Task: estimate the r²SCAN+rVV10 result for In2AlSb3 in I-4m2, tetragonal.
Answer: density of states effective mass for electrons 0.050 m0, Nc at 300 K 2.8e+17 per cm³, energy separation between the two lowest conduction bands 0.64 eV, mh* 0.31 m0, density-of-states mass md* for holes 0.71 m0 and valence band effective density of states Nv at 300 K 1.5e+19 per cm³

Q: What does r²SCAN give for Dy6TeO12 in R-3, rhombohedral?
A: The density of states effective mass for electrons is 0.79 m0, the Nc at 300 K is 1.8e+19 per cm³, the energy separation between the two lowest conduction bands is 1.90 eV, the mh* is 3.8 m0, the density-of-states mass md* for holes is 11 m0 and the valence band effective density of states Nv at 300 K is 9.6e+20 per cm³.

Task: estimate the r²SCAN+rVV10 result for Cs4NpBr7 in C2/m, monoclinic.
Answer: density of states effective mass for electrons 7.6 m0, Nc at 300 K 5.2e+20 per cm³, energy offset of the next same-spin conduction band 0.00 eV, energy of the opposite-spin conduction band minimum above the CBM 0.81 eV, mh* 4.1 m0 and density-of-states mass md* for holes 5.0 m0

Q: What does r²SCAN+rVV10 give for C3H8NO6PZn in P21/c, monoclinic?
A: The density of states effective mass for electrons is 1.2 m0, the Nc at 300 K is 3.3e+19 per cm³, the energy separation between the two lowest conduction bands is 0.28 eV, the mh* is 26 m0, the density-of-states mass md* for holes is 18 m0 and the valence band effective density of states Nv at 300 K is 1.9e+21 per cm³.

Task: estimate the r²SCAN result for NaEuP2O7 in P21/c, monoclinic.
Answer: density of states effective mass for electrons 9.5 m0, Nc at 300 K 7.3e+20 per cm³, energy offset of the next same-spin conduction band 0.00 eV, mh* 5.5 m0, density-of-states mass md* for holes 9.6 m0 and valence band effective density of states Nv at 300 K 7.5e+20 per cm³

Task: estimate the r²SCAN result for CeAgVO5 in C2/c.
Answer: density of states effective mass for electrons 46 m0, Nc at 300 K 7.7e+21 per cm³, energy separation between the two lowest conduction bands 0.00 eV, mh* 5.6 m0, density-of-states mass md* for holes 9.3 m0 and valence band effective density of states Nv at 300 K 7.1e+20 per cm³

Q: What does r²SCAN+rVV10 give for Rb5AsSe4Cl2 in Amm2?
A: The density of states effective mass for electrons is 2.0 m0, the Nc at 300 K is 7.4e+19 per cm³, the energy separation between the two lowest conduction bands is 1.82 eV, the mh* is 2.4 m0, the density-of-states mass md* for holes is 3.4 m0 and the valence band effective density of states Nv at 300 K is 1.6e+20 per cm³.

Q: What does r²SCAN+rVV10 give for ordered AgI0.25Br0.75 in I-42m, tetragonal?
A: The density of states effective mass for electrons is 0.23 m0, the Nc at 300 K is 2.7e+18 per cm³, the energy separation between the two lowest conduction bands is 2.73 eV, the mh* is 1.1 m0, the density-of-states mass md* for holes is 2.5 m0 and the valence band effective density of states Nv at 300 K is 9.7e+19 per cm³.

Q: What does r²SCAN+rVV10 give for ICl3 in P-1, triclinic?
A: The density of states effective mass for electrons is 1.8 m0, the Nc at 300 K is 6.2e+19 per cm³, the energy separation between the two lowest conduction bands is 0.21 eV, the mh* is 2.1 m0, the density-of-states mass md* for holes is 2.4 m0 and the valence band effective density of states Nv at 300 K is 9.3e+19 per cm³.

Task: estimate the r²SCAN+rVV10 result for BiTeI in P3m1, trigonal.
Answer: density of states effective mass for electrons 0.40 m0, Nc at 300 K 6.4e+18 per cm³, energy separation between the two lowest conduction bands 0.48 eV, mh* 0.80 m0, density-of-states mass md* for holes 2.2 m0 and valence band effective density of states Nv at 300 K 7.9e+19 per cm³

Q: What does r²SCAN+rVV10 give for PuBr2Cl4 in C2/m, monoclinic?
A: The density of states effective mass for electrons is 13 m0, the Nc at 300 K is 1.1e+21 per cm³, the energy offset of the next same-spin conduction band is 0.00 eV, the energy of the opposite-spin conduction band minimum above the CBM is 1.22 eV, the mh* is 2.9 m0 and the density-of-states mass md* for holes is 4.6 m0.

Q: What does r²SCAN+rVV10 give for C6H4BrNO2 in P21/c, monoclinic?
A: The density of states effective mass for electrons is 8.7 m0, the Nc at 300 K is 6.4e+20 per cm³, the energy separation between the two lowest conduction bands is 0.00 eV, the mh* is 3.2 m0, the density-of-states mass md* for holes is 3.0 m0 and the valence band effective density of states Nv at 300 K is 1.3e+20 per cm³.

Task: estimate the r²SCAN+rVV10 result for C14H13BrO3 in P-1.
Answer: density of states effective mass for electrons 7.7 m0, Nc at 300 K 5.4e+20 per cm³, energy separation between the two lowest conduction bands 0.29 eV, mh* 12 m0, density-of-states mass md* for holes 8.1 m0 and valence band effective density of states Nv at 300 K 5.8e+20 per cm³

Q: What does r²SCAN give for RbLiCdO2 in C2/m, monoclinic?
A: The density of states effective mass for electrons is 0.38 m0, the Nc at 300 K is 6e+18 per cm³, the energy separation between the two lowest conduction bands is 1.91 eV, the mh* is 2.5 m0, the density-of-states mass md* for holes is 3.5 m0 and the valence band effective density of states Nv at 300 K is 1.7e+20 per cm³.

Task: estimate the r²SCAN+rVV10 result for Cs2HfS3 in Cmcm, orthorhombic.
Answer: density of states effective mass for electrons 1.5 m0, Nc at 300 K 4.6e+19 per cm³, energy separation between the two lowest conduction bands 0.83 eV, mh* 0.73 m0, density-of-states mass md* for holes 2.1 m0 and valence band effective density of states Nv at 300 K 7.7e+19 per cm³

Q: What does r²SCAN give for LiVIrGa in F-43m, cubic?
A: The density of states effective mass for electrons is 1.3 m0, the Nc at 300 K is 3.8e+19 per cm³, the energy separation between the two lowest conduction bands is 0.65 eV, the mh* is 0.33 m0, the density-of-states mass md* for holes is 1.0 m0 and the valence band effective density of states Nv at 300 K is 2.7e+19 per cm³.

Q: What does r²SCAN+rVV10 give for RbLiGeBr4 in P21/m, monoclinic?
A: The density of states effective mass for electrons is 2.0 m0, the Nc at 300 K is 6.9e+19 per cm³, the energy separation between the two lowest conduction bands is 0.01 eV, the mh* is 2.6 m0, the density-of-states mass md* for holes is 2.6 m0 and the valence band effective density of states Nv at 300 K is 1.1e+20 per cm³.

Q: What does r²SCAN give for Ba2LaInO5 in Cmc21, orthorhombic?
A: The density of states effective mass for electrons is 0.44 m0, the Nc at 300 K is 7.3e+18 per cm³, the energy separation between the two lowest conduction bands is 0.86 eV, the mh* is 4.3 m0, the density-of-states mass md* for holes is 8.2 m0 and the valence band effective density of states Nv at 300 K is 5.9e+20 per cm³.

Q: What does r²SCAN+rVV10 give for C3H7N2O4PS in P21/c?
A: The density of states effective mass for electrons is 7.8 m0, the Nc at 300 K is 5.5e+20 per cm³, the energy separation between the two lowest conduction bands is 0.00 eV, the mh* is 24 m0, the density-of-states mass md* for holes is 20 m0 and the valence band effective density of states Nv at 300 K is 2.2e+21 per cm³.

Task: estimate the r²SCAN result for GeO2 in I4/m, tetragonal.
Answer: density of states effective mass for electrons 0.35 m0, Nc at 300 K 5.2e+18 per cm³, energy separation between the two lowest conduction bands 2.47 eV, mh* 15 m0, density-of-states mass md* for holes 17 m0 and valence band effective density of states Nv at 300 K 1.7e+21 per cm³

Q: What does r²SCAN give for PbCeV2O8 in I-4m2, tetragonal?
A: The density of states effective mass for electrons is 47 m0, the Nc at 300 K is 8e+21 per cm³, the energy separation between the two lowest conduction bands is 0.00 eV, the mh* is 1.3 m0, the density-of-states mass md* for holes is 2.0 m0 and the valence band effective density of states Nv at 300 K is 6.9e+19 per cm³.

Q: What does r²SCAN+rVV10 give for RbLi2PuBr6 in R3, rhombohedral?
A: The density of states effective mass for electrons is 12 m0, the Nc at 300 K is 1.1e+21 per cm³, the energy offset of the next same-spin conduction band is 0.05 eV, the energy of the opposite-spin conduction band minimum above the CBM is 1.68 eV, the density-of-states mass md* for holes is 23 m0 and the valence band effective density of states Nv at 300 K is 2.7e+21 per cm³.

Q: What does r²SCAN+U+rVV10 give for K2TlCrI6 in R-3, rhombohedral?
A: The density of states effective mass for electrons is 5.2 m0, the Nc at 300 K is 2.9e+20 per cm³, the energy offset of the next same-spin conduction band is 0.01 eV, the mh* is 2.1 m0, the density-of-states mass md* for holes is 2.9 m0 and the valence band effective density of states Nv at 300 K is 1.2e+20 per cm³.

Q: What does r²SCAN give for RaCuCmO2(BO3) in P4bm?
A: The density of states effective mass for electrons is 1.9 m0, the Nc at 300 K is 6.3e+19 per cm³, the energy offset of the next same-spin conduction band is 3.32 eV, the mh* is 0.67 m0, the density-of-states mass md* for holes is 2.4 m0 and the valence band effective density of states Nv at 300 K is 9.4e+19 per cm³.